DFT results

AuLiF<sub>4</sub> (No. 15); r2SCAN meta-GGA; K/μ: 1.84; longitudinal sound velocity: 2.99 km s⁻¹; v<sub>t</sub>: 1.68 km s⁻¹; Debye sound velocity v<sub>D</sub>: 1.87 km s⁻¹; θ<sub>Debye</sub>: 238 K; minimum phonon thermal conductivity: 0.64 W/m·K
ZrMnGe (Pnma); r2SCAN meta-GGA (remark: metallic, and in good metals electrons carry most of the heat); K/μ: 1.41; longitudinal sound velocity: 5.75 km s⁻¹; v<sub>t</sub>: 3.47 km s⁻¹; Debye sound velocity v<sub>D</sub>: 3.84 km s⁻¹; θ<sub>Debye</sub>: 444 K; minimum phonon thermal conductivity: 1.1 W/m·K
monoclinic GePO3F (P2_1/c); r²SCAN+rVV10; K/μ: 1.12; longitudinal sound velocity: 3.88 km s⁻¹; v<sub>t</sub>: 2.48 km s⁻¹; Debye sound velocity v<sub>D</sub>: 2.72 km s⁻¹; θ<sub>Debye</sub>: 335 K; minimum phonon thermal conductivity: 0.84 W/m·K
USb (Pm-3m); r²SCAN+rVV10 (remark: metallic, and in good metals electrons carry most of the heat); K/μ: 2.51; longitudinal sound velocity: 3.41 km s⁻¹; v<sub>t</sub>: 1.74 km s⁻¹; Debye sound velocity v<sub>D</sub>: 1.95 km s⁻¹; θ<sub>Debye</sub>: 195 K; minimum phonon thermal conductivity: 0.44 W/m·K
Al<sub>7</sub>Ni<sub>2</sub>Sr<sub>3</sub> (No. 166); r2SCAN meta-GGA (remark: metallic, and in good metals electrons carry most of the heat); K/μ: 1.50; longitudinal sound velocity: 5.60 km s⁻¹; v<sub>t</sub>: 3.33 km s⁻¹; Debye sound velocity v<sub>D</sub>: 3.68 km s⁻¹; θ<sub>Debye</sub>: 402 K; minimum phonon thermal conductivity: 0.92 W/m·K
Zn<sub>2</sub>Pt<sub>3</sub>Pd<sub>4</sub> (No. 12); r2SCAN meta-GGA (remark: metallic, and in good metals electrons carry most of the heat); K/μ: 3.49; longitudinal sound velocity: 4.37 km s⁻¹; v<sub>t</sub>: 1.99 km s⁻¹; Debye sound velocity v<sub>D</sub>: 2.24 km s⁻¹; θ<sub>Debye</sub>: 273 K; minimum phonon thermal conductivity: 0.78 W/m·K
Co2Pd2Pt5 (P-1); r2SCAN meta-GGA (remark: metallic, and in good metals electrons carry most of the heat); K/μ: 2.78; longitudinal sound velocity: 4.38 km s⁻¹; v<sub>t</sub>: 2.16 km s⁻¹; Debye sound velocity v<sub>D</sub>: 2.43 km s⁻¹; θ<sub>Debye</sub>: 296 K; minimum phonon thermal conductivity: 0.82 W/m·K
Al<sub>2</sub>AgLiTe<sub>4</sub> (No. 82); r²SCAN+rVV10; K/μ: 2.53; longitudinal sound velocity: 3.59 km s⁻¹; v<sub>t</sub>: 1.83 km s⁻¹; Debye sound velocity v<sub>D</sub>: 2.05 km s⁻¹; θ<sub>Debye</sub>: 196 K; minimum phonon thermal conductivity: 0.42 W/m·K
Ni<sub>16</sub>Mn<sub>6</sub>Si<sub>7</sub> (No. 225); r2SCAN meta-GGA (remark: metallic, and in good metals electrons carry most of the heat); K/μ: 1.93; longitudinal sound velocity: 6.49 km s⁻¹; v<sub>t</sub>: 3.59 km s⁻¹; Debye sound velocity v<sub>D</sub>: 4.00 km s⁻¹; θ<sub>Debye</sub>: 526 K; minimum phonon thermal conductivity: 1.5 W/m·K
AlTi<sub>3</sub>Zr<sub>2</sub> (No. 190); r2SCAN meta-GGA (remark: metallic, and in good metals electrons carry most of the heat); K/μ: 1.95; longitudinal sound velocity: 5.88 km s⁻¹; v<sub>t</sub>: 3.25 km s⁻¹; Debye sound velocity v<sub>D</sub>: 3.62 km s⁻¹; θ<sub>Debye</sub>: 403 K; minimum phonon thermal conductivity: 0.97 W/m·K
IrRuMn<sub>6</sub> (No. 83); r2SCAN meta-GGA (remark: metallic, and in good metals electrons carry most of the heat); K/μ: 1.69; longitudinal sound velocity: 5.03 km s⁻¹; v<sub>t</sub>: 2.89 km s⁻¹; Debye sound velocity v<sub>D</sub>: 3.21 km s⁻¹; θ<sub>Debye</sub>: 399 K; minimum phonon thermal conductivity: 1.0 W/m·K
half-Heusler PdScSb (No. 216); r2SCAN meta-GGA; K/μ: 2.15; longitudinal sound velocity: 4.98 km s⁻¹; v<sub>t</sub>: 2.67 km s⁻¹; Debye sound velocity v<sub>D</sub>: 2.98 km s⁻¹; θ<sub>Debye</sub>: 320 K; minimum phonon thermal conductivity: 0.75 W/m·K
Ga<sub>2</sub>Ni<sub>4</sub>Y<sub>2</sub>Ba (No. 12); r2SCAN meta-GGA (remark: metallic, and in good metals electrons carry most of the heat); K/μ: 2.65; longitudinal sound velocity: 4.33 km s⁻¹; v<sub>t</sub>: 2.17 km s⁻¹; Debye sound velocity v<sub>D</sub>: 2.44 km s⁻¹; θ<sub>Debye</sub>: 271 K; minimum phonon thermal conductivity: 0.68 W/m·K
CHKN2 (P212121); r²SCAN+rVV10; K/μ: 4.87; longitudinal sound velocity: 4.33 km s⁻¹; v<sub>t</sub>: 1.74 km s⁻¹; Debye sound velocity v<sub>D</sub>: 1.97 km s⁻¹; θ<sub>Debye</sub>: 244 K; minimum phonon thermal conductivity: 0.75 W/m·K
V2RuPt (Cmmm); r2SCAN meta-GGA (remark: metallic, and in good metals electrons carry most of the heat); K/μ: 2.00; longitudinal sound velocity: 5.83 km s⁻¹; v<sub>t</sub>: 3.19 km s⁻¹; Debye sound velocity v<sub>D</sub>: 3.56 km s⁻¹; θ<sub>Debye</sub>: 442 K; minimum phonon thermal conductivity: 1.2 W/m·K
Rh<sub>4</sub>MgCu<sub>2</sub>S<sub>8</sub> (No. 166); r2SCAN meta-GGA; K/μ: 2.22; longitudinal sound velocity: 5.79 km s⁻¹; v<sub>t</sub>: 3.07 km s⁻¹; Debye sound velocity v<sub>D</sub>: 3.43 km s⁻¹; θ<sub>Debye</sub>: 401 K; minimum phonon thermal conductivity: 1.0 W/m·K
Rh<sub>5</sub>Zr<sub>4</sub>Ca (No. 123); r2SCAN meta-GGA (remark: metallic, and in good metals electrons carry most of the heat); K/μ: 3.09; longitudinal sound velocity: 4.58 km s⁻¹; v<sub>t</sub>: 2.18 km s⁻¹; Debye sound velocity v<sub>D</sub>: 2.45 km s⁻¹; θ<sub>Debye</sub>: 276 K; minimum phonon thermal conductivity: 0.71 W/m·K
GaAgP<sub>2</sub>Se<sub>6</sub> (No. 163); r²SCAN+rVV10; K/μ: 1.87; longitudinal sound velocity: 3.26 km s⁻¹; v<sub>t</sub>: 1.82 km s⁻¹; Debye sound velocity v<sub>D</sub>: 2.03 km s⁻¹; θ<sub>Debye</sub>: 211 K; minimum phonon thermal conductivity: 0.47 W/m·K
La5YGa6 (Cmmm); r2SCAN meta-GGA (remark: metallic, and in good metals electrons carry most of the heat); K/μ: 1.87; longitudinal sound velocity: 3.95 km s⁻¹; v<sub>t</sub>: 2.21 km s⁻¹; Debye sound velocity v<sub>D</sub>: 2.46 km s⁻¹; θ<sub>Debye</sub>: 247 K; minimum phonon thermal conductivity: 0.53 W/m·K
KNa2NiO2 (P21/c); r2SCAN meta-GGA; K/μ: 3.83; longitudinal sound velocity: 4.35 km s⁻¹; v<sub>t</sub>: 1.91 km s⁻¹; Debye sound velocity v<sub>D</sub>: 2.16 km s⁻¹; θ<sub>Debye</sub>: 253 K; minimum phonon thermal conductivity: 0.70 W/m·K
Sr2CaTeO6 (P21/c); r2SCAN meta-GGA; K/μ: 1.87; longitudinal sound velocity: 6.30 km s⁻¹; v<sub>t</sub>: 3.52 km s⁻¹; Debye sound velocity v<sub>D</sub>: 3.91 km s⁻¹; θ<sub>Debye</sub>: 484 K; minimum phonon thermal conductivity: 1.3 W/m·K
V<sub>4</sub>GeC<sub>2</sub>S (No. 187); r2SCAN meta-GGA (remark: metallic, and in good metals electrons carry most of the heat); K/μ: 1.76; longitudinal sound velocity: 7.63 km s⁻¹; v<sub>t</sub>: 4.34 km s⁻¹; Debye sound velocity v<sub>D</sub>: 4.83 km s⁻¹; θ<sub>Debye</sub>: 637 K; minimum phonon thermal conductivity: 1.8 W/m·K
Mg3Au2Zn (Cmmm); r2SCAN meta-GGA (remark: metallic, and in good metals electrons carry most of the heat); K/μ: 2.51; longitudinal sound velocity: 3.78 km s⁻¹; v<sub>t</sub>: 1.93 km s⁻¹; Debye sound velocity v<sub>D</sub>: 2.16 km s⁻¹; θ<sub>Debye</sub>: 248 K; minimum phonon thermal conductivity: 0.63 W/m·K
Al<sub>3</sub>GaAg<sub>4</sub>La<sub>2</sub> (No. 115); r2SCAN meta-GGA (remark: metallic, and in good metals electrons carry most of the heat); K/μ: 2.60; longitudinal sound velocity: 4.30 km s⁻¹; v<sub>t</sub>: 2.17 km s⁻¹; Debye sound velocity v<sub>D</sub>: 2.43 km s⁻¹; θ<sub>Debye</sub>: 261 K; minimum phonon thermal conductivity: 0.62 W/m·K